Simulation summary

With r²SCAN+D3(BJ), we obtain for C6H6N2O2Te (P-1) (at 1 GPa) an a-axis lattice constant of 4.812 Å, a b-axis length of 5.894 Å, a lattice parameter c of 12.91 Å, a ρ_calc of 2.446 g/cc, a mean nearest-neighbor separation of 1.184 Å and a distance from carbon to the closest atom in its first coordination shell of 1.080 Å.
With r²SCAN, we obtain for GaSiO3 (P1) a modulus of rigidity of 24 GPa and a modulus of elasticity of 59 GPa.
Calculations on Mn3FeGe2 (Amm2) with r²SCAN yield a largest atom-resolved magnetic moment of 3.61 μB, a magnetisation μ0M of 0.00 T, a magnitude of the spin polarisation of the Fermi-level density of states of 0.00 % and an energetic preference for ferromagnetism over the lowest-lying alternative ordering of -30 meV per magnetic atom.
With DD-RSH-CAM, we obtain for S on O's site in β-B2O3 (Cmc21) (site 4a at 0 0.25 0.93) a charge-state transition level (2+/+) under the CBM of 12.27 eV, a charge-state transition level (+/0) referenced to the VBM of 3.70 eV, a charge-state transition level (+/0) under the CBM of 9.27 eV, a charge-state transition level (0/2−) referenced to the VBM of 9.21 eV and a charge-state transition level (0/2−) under the CBM of 3.75 eV.
With r²SCAN, we obtain for Ba12MgAu5 (Immm) an average atomic basin volume of barium from Bader analysis of 39.9 Å^3, an average atomic basin volume of magnesium from Bader analysis of 69.3 Å^3 and an average atomic basin volume of gold from Bader analysis of 44.6 Å^3.
With SevenNet-l3i5 (machine-learned potential), we obtain for TaNi2 (Fd-3m) a Hill-averaged shear modulus GH of 84.05 GPa, a modulus of elasticity (Hill average) of 225.6 GPa, an elastic constant C11 of 321.0 GPa, an elastic constant C12 of 195.8 GPa, an elastic constant C44 of 102.4 GPa and a VRH Poisson's ratio of 0.342.
Calculations on the (0001) surface of V2CrMnSi (R3m) with r²SCAN (remark: may be polar) yield a surface energy γ of 2.4 J m-2.
Calculations on wurtz-kesterite Li2ZnSnSe4 with r²SCAN yield an electric field gradient Vzz at Zn of -0.62 ×10²¹ V/m², a ηQ(Zn) of 0.56, an abs(CQ) for Zn of 1.82 MHz, a highest NQR transition frequency for Zn of 0.517 MHz, an electric field gradient Vzz at Sn of 0.87 ×10²¹ V/m² and a ηQ(Sn) of 0.66.
With r²SCAN+U, we obtain for Cu2(OH)3Cl (C2/m) an electron occupation of the 3p subshell per chlorine atom of 5.6 and a band center ε_3p − E_VBM of occupied Cl states of -1.91 eV.
With HSE, we obtain for CsClF6 (R-3m) an a-axis lattice constant of 5.801 Å, a ρ_calc of 3.118 g/cc and a mean nearest-neighbor separation of 1.963 Å.
Calculations on LaFeCoGe2 (I-4m2) with r²SCAN (remark: With all its spins parallel, the crystal lies 50 meV per spin above this order in r2SCAN, which is far less than in the model. So its spins don't follow the model, and none of these values can be relied on) yield a mean local plus induced spin moment per Fe atom of 2.58 μB and a mean local plus induced spin moment per Co atom of 1.34 μB.
With HSE, we obtain for the Cd_Ga–Fe_Ga pair in GaN (remark: another spin is within 0.1 eV) a M_tot (q = +1) of 3 μB.
Calculations on Zr2Pd2CuAgIn2 (P-4m2) with r²SCAN yield a phonon cutoff energy of 26 meV.
With r²SCAN, we obtain for Y3Pt2Zn3 (P-62m) an electric field gradient Vzz at Y of 7.69 ×10²¹ V/m², a ηQ(Y) of 0.42, an electric field gradient Vzz at Zn of 5.06 ×10²¹ V/m², a ηQ(Zn) of 0.59, an abs(CQ) for Zn of 14.9 MHz and a highest NQR transition frequency for Zn of 4.23 MHz.
Calculations on SnTe2 (R-3m) with SCAN+rVV10 (remark: doubtful: it relaxed to a cell whose proportions differ from the given one's by over 8%) yield a cell volume per atom of 31 A^3/atom.
With r²SCAN+rVV10, we obtain for YCBr (C2/m) a free-carrier plasma energy without interband screening of 3.77 eV, a smallest principal value of unscreened ħω_p of 0.34 eV, a lowest plasmon frequency of 2.45 eV, a width of the transparency window above the plasmon of 0.08 eV and a solar-weighted absorptance of an optically thick sample of 54 %.
With PET-OMat-S (machine-learned potential), we obtain for TiTaNbAl5 (P4/mmm) a lowest optical phonon frequency at Γ (imaginary shown as negative) of 122.0 1/cm.
With r²SCAN, we obtain for NiCuSn2 (P21/m) an electron occupation of the 5p subshell per tin atom of 2.7 and a normalized first moment of the occupied Sn 5p projected density of states about EF of -3.74 eV.
With HSE, we obtain for TeO2 (Fdd2) a theoretical electronic band gap of 4.4 eV. Experimentally, TeO2 (amorphous) has an optical gap of 3.79 eV (bulk glass).
Calculations on FeSi2 (Cmce) with r²SCAN yield a Fe-projected mean phonon frequency of 293 1/cm and a Si-projected mean phonon frequency of 361 1/cm.
With HSE, we obtain for Nb5MoSn2 (P-4m2) a density of states within about 0.4 eV of the Fermi energy of 0.773 states/eV per atom.
With r²SCAN, we obtain for EuPdSn (Pnma) a DOS at EF of 0.66 per eV per atom.
With GGA-PBEsol, we obtain for Sc substituting for Ba (site 2 of 2) in 6H-BaFeO3 (P63/mmc) (1 in 6) an a-axis lattice constant of 5.511 Å, a lattice parameter c of 13.61 Å and a change in cell volume per atom of -1.931 %.
With r²SCAN+rVV10, we obtain for LaAgSb (P6_3/mmc) an absorption cross section per particle volume (C_abs/V) for a small sphere immersed in water, 400 to 700 nm of 12 μm²/μm³ and an absorption cross section per particle volume (C_abs/V) for a small sphere immersed in water, 700 to 1350 nm of 3.0 μm²/μm³.